DFT results

Compound & Symmetry & Theory & Result \\
\hline
TiNi$_{5}$Ge & P4/mmm & DFT-r2SCAN & unscreened Drude plasma frequency ħω_p 2.62 eV; smallest principal Drude plasma energy ħω_p 2.52 eV; energy of the lowest-lying plasmon 14.66 eV; plasmonic quality factor −ε$_{1}$/ε$_{2}$ at 633 nm 0.03; solar absorptivity of the opaque material 37 %; visible light transmission (VLT) through a 10 nm film 11 % \\
TiMn$_{3}$Ga$_{2}$C$_{2}$ & P3m1 & DFT-r2SCAN & unscreened Drude plasma frequency ħω_p 2.50 eV; smallest principal Drude plasma energy ħω_p 1.60 eV; energy of the lowest-lying plasmon 13.58 eV; solar absorptivity of the opaque material 46 %; visible light transmission (VLT) through a 10 nm film 18 %; hyperbolic bandwidth 0.00 eV \\
Ca$_{10}$Sn$_{6}$F & I$\bar{4}$2m & DFT-r2SCAN & unscreened Drude plasma frequency ħω_p 1.12 eV; smallest principal Drude plasma energy ħω_p 0.99 eV; energy of the lowest-lying plasmon 11.43 eV; solar absorptivity of the opaque material 56 %; visible light transmission (VLT) through a 10 nm film 19 %; hyperbolic bandwidth 0.00 eV \\
YPd$_{2}$Au$_{3}$ & Imm2 & DFT-r2SCAN & unscreened Drude plasma frequency ħω_p 3.60 eV; smallest principal Drude plasma energy ħω_p 3.16 eV; energy of the lowest-lying plasmon 9.20 eV; plasmonic quality factor −ε$_{1}$/ε$_{2}$ at 633 nm 0.23; solar absorptivity of the opaque material 40 %; visible light transmission (VLT) through a 10 nm film 22 % \\